VBO4 [P2/c] / r²SCAN+U / shear modulus 28 GPa / Young's modulus 63 GPa